- ZnSc4As4S (R3m, No. 160): DFT (r2SCAN) volume of the conventional unit cell (hexagonal axes) 802.1 Å³, number of formula units Z 3
- Pt2InGa (Pmmn, No. 59): DFT (r2SCAN) unit cell volume 147.0 Å³, number of formula units Z 2
- NiSb (F-43m, No. 216): DFT (PBE) unit cell volume (8 atoms) 185.1 Å³
- CsNdF4 (P4/mmm, No. 123): DFT (r2SCAN) unit cell volume (Z = 1) 113.3 Å³, volume per atom 18.89 Å³
- InGa2Zn (P4/mmm, No. 123): WC unit-cell volume 77.82 Å³, number of atoms in the cell 4, volume per atom 19.45 Å³
- LaOF (P4/nmm, No. 129): hybrid DFT (HSE06) unit cell volume 84.92 Å³, number of atoms in the cell 6
- CsKTeBr4I2 (I-4m2, No. 119): DFT (PBEsol) unit-cell volume 673.6 Å³, number of atoms in the cell 18, volume per atom 37.42 Å³
- Re5CoAl3 (Fmm2, No. 42): DFT (r2SCAN) volume of the unit cell 493.6 Å³, number of formula units Z 4